Simulation summary

MACE-MPA-0 (machine-learned potential) run on NaCl-type AlAs finished: cell volume = 146.8 Å³, number of formula units Z = 4
PBE run on TaVN2 (P-6) finished: unit-cell volume = 124.9 Å³, number of formula units Z = 3, volume per atom = 10.41 Å³
r²SCAN run on B2C2Tm (P4/mbm) finished: cell volume = 97.90 Å³, number of formula units Z = 2, volume per atom = 9.790 Å³
r²SCAN run on Ir2La2Mg3PtY (Amm2) finished: unit cell volume = 396.4 Å³, number of atoms in the cell = 18
HSE06 run on Co2Pd3Pt3 (Fmmm) finished: unit cell volume = 467.4 Å³, number of formula units Z = 4
vdW-DF-C09 run on CsAgO2 (Pmmm) (remark: doubtful: it relaxed to a cell whose proportions differ from the given one's by over 8%) finished: conventional cell volume (4 atoms) = 73.68 Å³
r²SCAN run on Ca4Si3Zn (Imm2) finished: unit cell volume = 390.7 Å³, number of atoms in the cell = 16, volume per atom = 24.42 Å³
PBE run on Br3GeLi (R-3) finished: unit-cell volume (hexagonal axes) = 848.7 Å³, number of formula units Z = 6
LDA run on ordered LaMo0.5W0.5N3 (Pm) finished: volume of the conventional unit cell (10 atoms) = 124.8 Å³
r2SCAN+rVV10 run on Au3KNa2PSb (R3m) finished: unit cell volume (hexagonal axes) = 583.8 Å³, number of formula units Z = 3
r²SCAN run on GeMo2N8Si3 (P3m1) finished: volume of the conventional unit cell = 151.5 Å³, number of formula units Z = 1
PBE run on TaNbAsP (Imm2) finished: cell volume V = 134.9 Å³, number of formula units Z = 2
revTPSS run on Cl4GeNa2 (Cmmm) finished: unit cell volume = 349.4 Å³, number of atoms in the cell = 14
vdW-DF-cx run on NY2 (R-3m) finished: conventional cell volume (hexagonal axes, 18 atoms) = 368.7 Å³
r2SCAN+D3(BJ) run on Se (Pmma) finished: volume of the conventional unit cell = 92.01 Å³, number of atoms in the cell = 4
r²SCAN run on zinc-blende CdTe finished: cell volume (8 atoms) = 282.0 Å³